Computed values

| compound | space group | case | theory | result |
|---|---|---|---|---|
| tetragonal MgZnRh2N2 | P4/mmm | - | HSE12s | density of states within about 0.2 eV of the Fermi level 0.491 states/eV per atom; shear modulus (Hill average) 71.47 GPa; Young's modulus (Hill average) 188.5 GPa; elastic constant C11 205.4 GPa; elastic constant C12 90.18 GPa; elastic constant C13 149.6 GPa |
| FeB-type TiSi | Pnma | +1.6% biaxial (100) strain at constant perpendicular cell length | r2SCAN | density of states within about 0.2 eV of the Fermi level 0.290 states/eV per atom; energy relative to the unstrained cell 8.795 meV/atom; mean in-plane stress, positive in tension 5.736 GPa |